DFT results

Crystal  Symmetry  Case  Theory  Remark  Result
Pd4In3Sn  R3  -  PBEsol  -  E_f -0.55 eV atom⁻¹
AuBi  Cmcm  -  vdW-DF  -  min. optical phonon freq. at Γ (imag. as negative) 38.76 cm⁻¹
SrPd3Sn2  P6/mmm  -  r²SCAN  -  shear modulus of elasticity 38.5 GPa; Young's modulus 102 GPa; Poisson ratio 0.32; volumetric mass density 8.27 g/cm³; incompressibility K 89.7 GPa; universal anisotropy 0.30
PtRuFeNb  Pmmm  -  r2SCAN+SOC  -  spin magnetization 0.54 T
CdInAlSe4  I-4  -  PET-OMat-S (machine-learned potential)  -  E_f -0.70 eV atom⁻¹
Co₂Ca₂BSi  Immm  -  r²SCAN  -  volume per atom 17.7 Å3/atom
Imm2 Cu2SnTe3(010) on Pnma YAlO3(001)  -  -  r2SCAN+rVV10 with HSE06 band edges  this method failed a lab check: a barrier's change between two metals on one substrate  Schottky barrier height for electrons 3.93 eV; Schottky barrier height for holes 3.43 eV
TaZrMg  Cmme  -  r²SCAN  -  450 nm reflectance 57 %; 550 nm reflectance 61 %; 633 nm reflectance 65 %; 650 nm reflectance 65 %
MnNbTa₄  P4/mmm  -  r²SCAN  -  magnetic moment 0.00 μ_B/atom
ScZn₂KSe₄  P3̄m1  -  HSE06  -  magnetic moment 0.00 μ_B/atom
HfGe  Fm-3m  -  r²SCAN  -  maximum phonon wavenumber 228 cm⁻¹; phonon band centre 158 cm⁻¹; Debye characteristic temperature from the first moment of the phonon spectrum 303 K; maximum phonon gap width Δω_max 43 cm⁻¹; zero-point energy correction 29.3 meV atom⁻¹; heat capacity per unit mass at constant volume and 298 K 0.188 J/g·K
LaPt2Sb2  P21/m  -  r²SCAN  -  Sb 5s orbital occupancy per atom 1.6; occupied Sb 5s band center relative to the Fermi level -10.07 eV; Sb 5p orbital occupancy per atom 3.4; occupied Sb 5p band center relative to the Fermi level -4.06 eV
CaTi2O4-type Cr₂MgO₄  -  -  r2SCAN+U and HSE06  -  wavenumber of the most intense infrared band 452 cm⁻¹; absolute infrared intensity of the most intense band 1966 km/mol; total infrared absorption intensity 5674 km/mol; largest ω_LO among the polar modes 754 cm⁻¹
Ti3W(PO4)6  R3  Al on Ti's site, site 3a at 0 0 0  r2SCAN with HSE06 band edges  further charges may be stable  ε(0/−1) − E_v 1.24 eV; E_c − ε(0/−1) 2.70 eV
InSr₂S₄  P1̄  -  r2SCAN+rVV10  -  electron mass parallel to the a-axis 0.29 m₀; conduction-band effective mass at 12° from [011̄] 8.0 m₀; conduction-band effective mass at 4° from [011] 11 m₀
SnScAgTe₃  P2₁/m  -  r2SCAN+rVV10  -  mean Bader basin volume V_Bader of Ag 19.9 Å^3; mean Bader basin volume V_Bader of Sc 12.0 Å^3; mean Bader basin volume V_Bader of Sn 25.0 Å^3; mean Bader basin volume V_Bader of Te 36.9 Å^3
Ga₄HgAs₄Se  R3m  Va_Ga, site 3a at 0 0 0.19  r2SCAN+rVV10 with HSE06 band edges  -  ε(−2/−3) − E_v 0.55 eV; E_c − ε(−2/−3) 0.43 eV
1T-HfSe2  P-3m1  F on Se's site  r2SCAN+rVV10 with HSE06 band edges  further charges may be stable  ε(+1/0) − E_v 1.14 eV; E_c − ε(+1/0) 0.01 eV
KBi(C2O4)2·5H2O  Fdd2  -  HSE06  -  calculated band gap E_g 4.24 eV
a-Ti₀.₉B₀.₁O₁.₁₉N₀.₅₁ deposited on 4H-SiC  -  -  r2SCAN with hybrid band edges  a learned potential made the glass  valence band offset (barrier for holes) 0.881 eV
WSrON₂  P1  Va_Sr, site 1a at 0.49 0.53 0.48, in equilibrium with the phases into which the crystal would decompose  r2SCAN with HSE06 band edges  -  formation energy at the VBM for charge state +2 2.16 eV; formation energy at the VBM for charge state 0 4.52 eV; formation energy at the VBM for charge state -2 5.62 eV
SnAu₃Ba₄  Pmm2  -  r²SCAN  -  N_5d(E_F) of Ba in states/(eV·Ba atom) 0.71; N_5d(E_F) of Au in states/(eV·Au atom) 0.043; N_5s(E_F) of Sn in states/(eV·Sn atom) 0.017; N_5p(E_F) of Sn in states/(eV·Sn atom) 0.96
Tl₂Na₂B₁₀O₁₇  C2/c  -  r2SCAN shifted to the HSE06 gap+SOC  -  index of refraction at 589 nm along a principal axis tilted 36° from a 1.63; refractive index along the b axis at 589 nm 1.68; RI at 589 nm (20° from the c axis) 1.69
WYBa₂O₆  P4₂/m  -  r2SCAN+U  -  effective mass of electrons 0.77 m₀